Simulation summary

Formula; Symmetry; Functional; Remark; Result
RbSn2Br5; I4/mcm; revPBE+D3; -; "unit cell volume 1020 Å³; number of atoms in the cell 32"
Zn2SnSiSb4; I-4; PBEsol; -; "unit cell volume 465.2 Å³; number of formula units Z 2"
Cs2ZnSn3Se8; P212121; PBE; it relaxed far from the starting structure; unit cell volume (56 atoms) 2062 Å³
InSbTe3; P21/m; r2SCAN+rVV10; -; unit cell volume (Z = 2) 321.8 Å³
bcc elemental potassium; -; MACE-MPA-0 (machine-learned potential); -; "unit cell volume 149.6 Å³; number of atoms in the cell 2"
Fe2RuCd; Fm-3m; PBEsol; -; "unit cell volume 222.5 Å³; number of atoms in the cell 16"
LiNb13O33; C2/m; r2SCAN; -; unit cell volume (94 atoms) 1323 Å³
Ca2Ir4ZnPb3; P-4m2; r2SCAN; -; "unit cell volume 215.1 Å³; number of atoms in the cell 10; volume per atom 21.51 Å³"